First-principles data

At the the study of adsorption in HSE06 (starting from r2SCAN's structures) level, the (010) face of orthorhombic Ni2GeP (Pbca) shows an adsorption energy of Cl by HSE06 of -0.93 eV, an adsorption energy of OH by HSE06 of -0.28 eV and an adsorption energy of Cl less that of OH by HSE06 of -0.65 eV.